DFT results

Compound  Method  Remark  Harmonic heat capacity (500 K) [J/(g K)]  Harmonic heat capacity (600 K) [J/(g K)]
a-InSnOx (In:Sn = 85:15)  r²SCAN+rVV10  a learned potential made the glass  0.416  0.428